## sphalerite ZnSe, interstitial H
r2SCAN meta-GGA results
metastable (+1/0) level relative to the valence band maximum: 1.77 eV
metastable (0/-1) level relative to the valence band maximum: 0.84 eV

## w-AlN, O on the N site complexed with a vacancy on the N sublattice
r2SCAN meta-GGA results
metastable (+3/+2) level relative to the valence band maximum: -0.09 eV

## alpha-Al₂O₃ (space group R-3c), Cl on the O site complexed with N on the O site
HSE06 hybrid DFT results
metastable (+3/+2) level relative to the valence band maximum: 0.60 eV
metastable (+3/+2) level's depth below the conduction band minimum: 7.51 eV

## α-quartz GeO₂, vacancy on the Ge sublattice complexed with interstitial H
HSE06 hybrid DFT results
remark: v_Ge–H_i(-3) may not be converged; v_Ge–H_i can rearrange into a lower defect
metastable (-2/-3) level relative to the valence band maximum: 4.00 eV
metastable (-2/-3) level's depth below the conduction band minimum: 1.47 eV

## anatase TiO₂ (space group I4₁/amd), N on the O site complexed with a vacancy on the O sublattice
r2SCAN meta-GGA results
remark: a level of N_O–v_O may be missing
metastable (+6/+5) level relative to the valence band maximum: 1.40 eV
metastable (+5/+4) level relative to the valence band maximum: 1.17 eV
metastable (+4/+3) level relative to the valence band maximum: 1.48 eV
metastable (+3/+2) level relative to the valence band maximum: 0.82 eV